Computed values

According to r2SCAN meta-GGA, BaSrGaGe (Amm2, no. 38) has a volume of the unit cell of 259.9 Å³, a number of atoms in the cell of 8 and a volume per atom of 32.49 Å³.
At the MACE-MPA-0 (machine-learned potential) level, Ni₂Cu₇ (Immm, no. 71) shows a unit cell volume (Z = 2) of 211.5 Å³ and a volume per atom of 11.75 Å³.
At the PBEsol+D3 level, Ga₂SnTe (I4̄2d, no. 122) shows a volume of the conventional unit cell of 463.0 Å³, a number of atoms in the cell of 16 and a volume per atom of 28.94 Å³.
According to DFT (PBEsol), Mg₂CdHg₃Te₆ (C2, no. 5) has a conventional cell volume of 818.8 Å³ and a number of atoms in the cell of 24.
At the r2SCAN meta-GGA level, Bi₂O₃ (R3m, no. 160) shows a unit cell volume (hexagonal axes, Z = 9) of 1125 Å³.
At the DFT (PBEsol) level, SrScCuTe₃ (P2₁/m, no. 11) shows a unit cell volume (12 atoms) of 332.0 Å³.
According to r2SCAN meta-GGA, Na₂Sb₂SeS₃ (C2/m, no. 12) has a unit-cell volume (32 atoms) of 759.4 Å³.
According to DFT-LDA, CdZn₅S₄Se₂ (P3m1, no. 156) has a conventional cell volume of 247.0 Å³, a number of formula units Z of 1 and a volume per atom of 20.59 Å³.